DFT results

Compound & Space group & Case & Theory & Remark & Result \\
\hline
K4(H2P2O7)2·H2O & C2/c & - & HSE06 hybrid DFT & - & calculated band gap 7.12 eV \\
CsAgTe & P63/mmc & carriers: both & HSE06 with spin-orbit coupling where it matters, averaged at 300 K & - & direction-averaged hole mass from HSE06 0.24 m₀ \\
cubic titanium(II) hydride & - & - & PBE+D3 & - & magnetic moment per atom 0.00 μB per atom \\
FeZr3N & Cmcm & - & r²SCAN + SOC & - & orbital moment per Fe atom (M ∥ c) 0.043 Bohr magnetons; Fe orbital moment for magnetization along the b axis 0.046 Bohr magnetons \\
Ti2ScN2 & C2/m & neutral missing N atom, N-rich conditions & r2SCAN meta-GGA & - & energy of formation 4.39 eV \\
CrB-type SrGe & Cmcm & holes & r²SCAN + SOC & The undoped crystal's own electrons and holes change the coefficient by 10 μV/K or more up to 10²¹ per cm³ at 300 K, up to 10²¹ at 600 K and up to 10²¹ at 900 K, and the second set's often at heavier doping and lower temperature too. Those values, of which some even have their sign reversed, hang on the overlap, and on giving electrons and holes the same relaxation time. r2SCAN can close a real gap & Seebeck coefficient S at T = 300 K and doping concentration 1e+18 cm⁻³ -3 μV K⁻¹; Seebeck coefficient S at T = 300 K and doping concentration 1e+19 cm⁻³ -3 μV K⁻¹; Seebeck coefficient S at T = 300 K and doping concentration 1e+20 cm⁻³ -3 μV K⁻¹; Seebeck coefficient S at T = 300 K and doping concentration 1e+21 cm⁻³ -4 μV K⁻¹ \\
Al2MoTi3 & P-3m1 & - & vdW-DF-C09 & doubtful: the average over energy may be far from the value at the Fermi level itself, and can even change the other way & average DOS within approximately ±0.2 eV of the Fermi level 0.454 states/eV per atom \\
PdMnNb2 & P4/mmm & substitutional Cu on the Pd site, 1-in-8 replacement & BEEF-vdW & - & average DOS within approximately ±0.4 eV of the Fermi level 0.887 states/eV per atom \\